First-principles data

Within hybrid DFT (HSE06), the point defect Va_Al in melt-quenched amorphous Al42.86N14.29O42.86 (mean over sites) (remark: this method failed its lab check in oxides; a learned potential made the glass) is found to have an effective correlation energy U (charge -2) of 0.64 eV.